Calculated properties

1. cubic NdB₆ (Pm-3m): DFT (PBEsol) volume of the unit cell 69.21 Å³, number of atoms in the cell 7, volume per atom 9.887 Å³
2. paraelectric LiNbO₃ (R-3c): PET-OMat-S (machine-learned potential) conventional cell volume (hexagonal axes, Z = 6) 331.8 Å³